First-principles data

* C3H7N9O (P21/c, monoclinic): r2SCAN+rVV10 NN H–N separation 1.03 angstrom, NN C–N separation 1.29 angstrom, nearest-neighbour spacing d(N–N) 1.31 angstrom, NN C–O separation 1.37 angstrom
* CsCuPS4 (I4/mcm, tetragonal): r2SCAN+rVV10 NN P–S separation 2.05 angstrom, NN Cu–S separation 2.30 angstrom, NN Cs–S separation 3.59 angstrom
* TlUWO6 (Imma, orthorhombic): r2SCAN+U NN W–O separation 1.91 angstrom, NN U–O separation 2.14 angstrom, NN Tl–O separation 2.68 angstrom
* CrSb2F12 (P-1, triclinic): r2SCAN+U+rVV10 NN Sb–F separation 1.85 angstrom, NN Cr–F separation 2.00 angstrom
* FePt2Zn (Pmmm, orthorhombic): r2SCAN NN Fe–Pt separation 2.67 angstrom, NN Pt–Zn separation 2.68 angstrom
* SrPdPt4 (P-6m2, hexagonal): r2SCAN NN Pd–Pt separation 2.69 angstrom, nearest-neighbour spacing d(Pt–Pt) 2.69 angstrom, NN Sr–Pd separation 3.13 angstrom
* SnBi3Sb4 (Amm2, orthorhombic): r2SCAN+rVV10 NN Sn–Sb separation 2.91 angstrom, NN Bi–Sb separation 2.97 angstrom
* Na3Sc2MoO6 (C2/m, monoclinic): r2SCAN+U NN Sc–O separation 2.13 angstrom, NN Mo–O separation 2.16 angstrom, NN Na–O separation 2.39 angstrom